Calculated properties

Task: estimate the r2SCAN+rVV10 result for BaZrO3(110) on top of NiSi2(110) (remark: it rests on a soft mode; an idealized interface; this method failed its lab check).
Answer: relaxed-ion A/C of the interface 1.2 m²/F and additional equivalent oxide thickness (EOT) including ionic relaxation 0.4 Å

Q: What does r2SCAN+rVV10 give for trigonal SiO2(10-10) on top of Pt(111) (remark: an idealized interface; this method failed its lab check)?
A: The relaxed-ion A/C of the interface is -2.5 m²/F and the additional equivalent oxide thickness (EOT) including ionic relaxation is -0.9 Å.